At the r²SCAN level, the (10-2) face of GaNa3S3 (space group P2_1/c) (terminated by Na over Na and 2 S) shows an outward shift δz of outer Na atoms with respect to mid-slab of -0.21 Å.